r2SCAN+rVV10 predicts that Ta₅N₆(0001) [P6₃/mcm] deposited on LaMg₂(111) [Fd3̄m] has a work per unit area to separate the interface into two free surfaces of 2.55 J m-2, a shortest distance across the interface of 2.22 Å and a contact potential difference of 0.80 eV.
AM05 predicts that Mg₂ScMoO₆ (space group C2/m, #12) has a total magnetic moment per atom of 0.10 μB/atom.
r2SCAN meta-GGA gives BaSrMg2Si2 (space group P4mm) (-3.6% uniaxial strain along [100]) a density of states N(E) averaged over approximately EF ± 0.2 eV of 0.067 states/eV per atom, a strain energy of 9.291 meV atom⁻¹ and an applied uniaxial stress (σ > 0 for tension) of -3.075 GPa.
r2SCAN+rVV10 shifted to the HSE06 gap predicts that TlCu₂Br₂Cl (space group Cmcm, #63) has a refractive index na at 589 nm of 2.18, a refractive index along the b axis at 589 nm of 2.10 and an index of refraction for c-polarized light (589 nm) of 2.22.
HSE06 hybrid DFT gives Mn on Al's site in SrAl2S4 (space group Fddd) (site 32h at 0.08 0.3 0.25) an E(1+/0) - E_VBM of 0.61 eV, an E_CBM - E(1+/0) of 4.20 eV, an E(0/1−) - E_VBM of 1.40 eV and an E_CBM - E(0/1−) of 3.41 eV.
vdW-DF3-opt2 gives hcp Y (space group P63/mmc) a longitudinal wave velocity vl of 3.96 km s⁻¹, a S-wave velocity VS of 2.21 km s⁻¹ and a Debye temperature TD of 230 K. When it is measured, the longitudinal speed of sound is 4.1 km/s (293 K), the transverse speed of sound is 2420 m/s, or 2.42 km/s (α) and the Debye temperature is 256 K (hexagonal, low-temperature value).
r2SCAN meta-GGA predicts that Pd₆CuSn (space group P4/mmm, #123) has a density of states at the Fermi level with spin-orbit coupling of 0.78 per eV per atom.
HSE06 + spin-orbit coupling gives an InₓAl₁₋ₓAs (x = 0.8125)/InP heterostructure on InP(001) a CBM of InP relative to In₀.₈₁₂₅Al₀.₁₈₇₅As of 0.201 eV, a VBM of In₀.₈₁₂₅Al₀.₁₈₇₅As relative to InP of 0.432 eV, a calculated energy gap of In₀.₈₁₂₅Al₀.₁₈₇₅As of 0.751 eV and a calculated energy gap of InP of 1.384 eV.
r2SCAN meta-GGA gives tetragonal Heusler Pt₂MnGa a Vzz at the Mn nucleus of -2.30 ×10²¹ V/m², a η of the EFG at Mn of 0.00, a magnitude of e²qQ/h at the Mn site of 18.4 MHz, a highest ν_NQR(Mn) of 5.51 MHz, a Vzz at the Ga nucleus of -0.80 ×10²¹ V/m² and a η of the EFG at Ga of 0.00.
r2SCAN meta-GGA predicts that Sc3Mg2Zn2 (space group C2/m) has a bandwidth of hyperbolic dispersion of 0.00 eV and an average interband ε₂ between 800 and 2500 nm of 32.
r2SCAN+SOC predicts that Sr9In3O2 (space group P-3) has a density of states N(E) averaged over approximately EF ± 0.4 eV of 0.768 states/eV per atom.
r2SCAN meta-GGA gives the 99Ru Mössbauer spectrum of HfRu6Ga5 (space group Cmmm) a site-averaged isomer shift δIS (rel. to Ru metal) of -0.53 mm/s.
r2SCAN+U shifted to the HSE06 gap predicts that FeTiO₃ (space group Cc, #9) has a long-wavelength refractive index of 2.37, an ε∞ of 5.63, a n at 589 nm of 2.63, an optical anisotropy Δn in the long-wavelength limit of 0.173, a birefringence at 589 nm of 0.337 and a direct absorption edge (α = 1 μm⁻¹) of 2.32 eV. In the lab, FeTiO3 (ilmenite, R-3) shows a refractive index of 2.7 (at 589 nm, in the basal plane).
r2SCAN meta-GGA predicts that La₂YRh₄Ge₃ (space group P4̄m2, #115) has an average interband ε₂ between 800 and 2500 nm of 29.
SevenNet-0 (machine-learned potential) gives Au2AgIn (space group I-4m2) a lowest Γ-point phonon frequency excluding acoustic modes (imaginary reported as negative) of 47.96 cm-1.
r2SCAN+D3(BJ)-ATM predicts that a 2D sheet of Al₃B₅N₅P₃ (space group Cm, #8) (layer number N = 1) has a hole effective mass (harmonic mean over directions) of 0.308 m_0.
r2SCAN meta-GGA predicts that Ba₃Pb₂(BO₃)₃Br (space group C222₁, #20) has a bandgap pressure coefficient αP of -45.5 meV/GPa, a calculated dE_g/d ln V of 2.38 eV, a calculated slope of the minimum direct gap vs. ln(V/V0) of 3.04 eV and a bulk modulus of elasticity of 52.2 GPa.
r2SCAN+rVV10 predicts that LaCuO₂(011̄2) [R3̄m] deposited on Al₂O₃(100) [C2/m] has a work per unit area to separate the interface into two free surfaces of 0.857 J m-2, a shortest distance across the interface of 1.92 Å and an interface dipole of -0.911 eV.
DFT (PBEsol) predicts that CaMnAlIn2 (space group P4/mmm) (on the lattice of BaMnAlIn2) has an average nearest-neighbor distance ⟨dNN⟩ of 2.654 Å and an average distance from the Ca site to its 12 nearest neighbors of 3.498 Å.
r2SCAN+rVV10 predicts that LiH₂PO₂ (space group C2/m, #12) has a hole eff. mass (b direction) of 4.1 m_0, a m* of holes at 20° from the normal to (001) of 5.0 m_0 and a hole effective mass at 20° from the a axis of 6.3 m_0.
r2SCAN+U+rVV10 and HSE06 predicts that MnMoTeO₆ (space group P2₁2₁2, #18) has a maximum squared thickness-shear coupling factor of 1.5 %, a largest thin-film piezoelectric coefficient e31,f of 0.41 C/m² and a max. energy harvesting FoM of 0.9 GPa.
r2SCAN meta-GGA predicts that La₂Ir₃ZnSn₄ (space group P4̄m2, #115) has a density of states at the Fermi level with spin-orbit coupling of 0.60 per eV per atom.
r2SCAN meta-GGA gives Hf₂RhPt (space group Cmcm, #63) an average interband ε₂ between 800 and 2500 nm of 28.
r2SCAN+U predicts that ScTi₂VO₆ (space group P1, #1) has an ω_max of 691 cm-1, a highest LO phonon frequency at Γ of 691 cm-1, a mean vibrational frequency of 370 cm-1, a Debye temperature from the mean phonon frequency of 710 K, a largest phonon band gap of 13 cm-1 and a ZPE of 68.8 meV atom⁻¹.